r²SCAN run on RbGeAs [P63mc] finished: difference 1/ε∞ − 1/ε0 behind the cooling = 0.0215